| Formula | Symmetry | Method | Crystal density [g/cm3] | Energy relative to competing phases [meV/atom] |
|---|---|---|---|---|
| rhombohedral LiS2Sb | R-3m | rev-vdW-DF2 | 3.95 | 14 |